| crystal | symmetry | theory | result |
|---|---|---|---|
| MgBi2HfO6 | R3 | hybrid DFT (HSE06) | volume of the unit cell (hexagonal axes, Z = 3) 411.6 Å³ |
| Si3SnC2 | P321 | DFT (LDA) | volume of the unit cell 169.3 Å³; number of formula units Z 2; volume per atom 14.11 Å³ |
| Sn2BaS5 | Pccn | r2SCAN+D4 | volume of the unit cell 816.3 Å³; number of atoms in the cell 32 |
| ZnLiCl3 | R-3 | hybrid DFT (HSE06) | volume of the unit cell (hexagonal axes) 592.8 Å³; number of formula units Z 6 |
| θ-CuAl2 | I4/mcm | RPBE | volume of the unit cell 183.1 Å³; number of atoms in the cell 12; volume per atom 15.26 Å³ |
| InZnYSe3 | Pnma | r2SCAN+rVV10 | volume of the unit cell (24 atoms) 628.1 Å³ |
| CuPd3La4 | Pmm2 | DFT (r2SCAN) | volume of the unit cell (8 atoms) 204.6 Å³ |
| Ta15Ba2O32 | R-3 | DFT (r2SCAN) | volume of the unit cell (hexagonal axes) 1876 Å³; number of atoms in the cell 147 |
| InCa2 | Pnma | DFT-PBEsol | volume of the unit cell 370.4 Å³; number of atoms in the cell 12 |
| PbKAs | P63mc | r2SCAN+rVV10 | volume of the unit cell (6 atoms) 194.9 Å³ |
| Pb6ScCa | P4/mmm | DFT (r2SCAN) | volume of the unit cell 228.2 Å³; number of formula units Z 1 |
| Ti4N | Cmmm | MACE-MPA-0 (machine-learned potential) | volume of the unit cell (10 atoms) 145.4 Å³ |
| AgLaMgSi2 | I-4m2 | DFT (LDA) | volume of the unit cell (10 atoms) 193.2 Å³ |
| Mo4W3Nb2 | P-3m1 | DFT (r2SCAN) | volume of the unit cell 145.4 Å³; number of atoms in the cell 9 |
| KSr2SmS4 | Cmmm | DFT (r2SCAN) | volume of the unit cell 435.2 Å³; number of atoms in the cell 16 |
| SrNaSb | P63/mmc | DFT (r2SCAN) | volume of the unit cell (6 atoms) 191.6 Å³; volume per atom 31.94 Å³ |
| TaNb3N4 | Imm2 | DFT-PBEsol | volume of the unit cell 170.4 Å³; number of atoms in the cell 16; volume per atom 10.65 Å³ |
| Nb2SbO7F | Amm2 | DFT (LDA) | volume of the unit cell 264.9 Å³; number of formula units Z 2; volume per atom 12.04 Å³ |
| Cd3ZnSSe3 | R3m | Stillinger-Weber (force field) | volume of the unit cell (hexagonal axes) 615.8 Å³; number of atoms in the cell 24 |
| AlNi2Mg | P63/mmc | DFT-PBEsol | volume of the unit cell (8 atoms) 109.4 Å³; volume per atom 13.68 Å³ |
| Cu3AsSeS3 | R3m | DFT (r2SCAN) | volume of the unit cell (hexagonal axes) 455.2 Å³; number of atoms in the cell 24 |
| GaPd9Sc2 | P4/mmm | DFT (r2SCAN) | volume of the unit cell (12 atoms) 184.2 Å³ |
| HfZrO4 | Pmmn | DFT-PBE | volume of the unit cell 136.6 Å³; number of atoms in the cell 12; volume per atom 11.38 Å³ |
| SnCu4O4 | P1 | r2SCAN+rVV10 | volume of the unit cell 790.6 Å³; number of atoms in the cell 72; volume per atom 10.98 Å³ |
| Co3PdSiGe3 | Cm | DFT (r2SCAN) | volume of the unit cell 215.4 Å³; number of formula units Z 2 |
| CeCs2Cl6 | P-3m1 | DFT (r2SCAN) | volume of the unit cell 299.3 Å³; number of formula units Z 1 |
| NbTi | R-3m | DFT-PBEsol | volume of the unit cell (hexagonal axes) 104.0 Å³; number of formula units Z 3 |
| Al2RhNi | I-4m2 | HSEsol | volume of the unit cell (8 atoms) 100.1 Å³ |
| Ga5MgP4 | R3m | GFN1-xTB (tight binding) | volume of the unit cell (hexagonal axes, 30 atoms) 741.6 Å³; volume per atom 24.72 Å³ |
| PbCu2Te3 | Imm2 | PET-OMat-S (machine-learned potential) | volume of the unit cell (12 atoms) 364.2 Å³ |
| MnCuF6 | P-1 | r2SCAN+U | volume of the unit cell (8 atoms) 92.24 Å³ |
| LiFe2F6 | P21 | r2SCAN+U | volume of the unit cell 203.6 Å³; number of atoms in the cell 18 |